{"compound": "IrPt6Zn", "space_group": "C2/m", "system": "193Ir Mössbauer spectroscopy", "method": "r²SCAN", "isomer shift against Ir metal (Ir) [mm/s]": -0.75}
{"compound": "Y2IrPd3In2", "space_group": "P3m1", "system": "193Ir Mössbauer spectrum", "method": "r²SCAN", "isomer shift against Ir metal (Ir) [mm/s]": 0.47}
{"compound": "IrS6Ta2", "space_group": "C2/m", "system": "193Ir Mössbauer spectroscopy", "method": "r²SCAN+rVV10", "isomer shift against Ir metal (Ir) [mm/s]": -0.84}
{"compound": "Ba4CuIrZn2", "space_group": "P-6m2", "system": "193Ir Mössbauer spectroscopy", "method": "r²SCAN+rVV10", "isomer shift against Ir metal (Ir) [mm/s]": 1.44}
{"compound": "Sr2IrO3", "space_group": "Immm", "system": "193Ir Mössbauer spectrum", "method": "r²SCAN", "isomer shift against Ir metal (Ir) [mm/s]": -0.46}
{"compound": "In2IrLaTe", "space_group": "P4/mmm", "system": "193Ir Mössbauer spectroscopy", "method": "r²SCAN+rVV10", "isomer shift against Ir metal (Ir) [mm/s]": 1.29}